I4 Se1 Tl6 (P4/mnc) by r2SCAN+rVV10 → shear elastic modulus 10.7 GPa, Young's modulus of elasticity 26.3 GPa, Poisson ratio 0.23, ρ_calc 7.46 g/cm³, hydrostatic bulk modulus 16.2 GPa, universal anisotropy index (5G_V/GR + KV/KR − 6) 0.09; vs experiment: density 7.4 g/cm³ (tetragonal)
Ba3 S4 Sn1 Te1 (Cmcm) by r2SCAN+rVV10 and r2SCAN → Fröhlich polaron constant α of conduction electrons 2.54, electron polaron stabilization energy 54 meV, electron polaron effective mass 0.90 mₑ, Fröhlich coupling constant α for holes 4.12, polaronic binding energy of a hole 92 meV, mean polar LO phonon energy 20 meV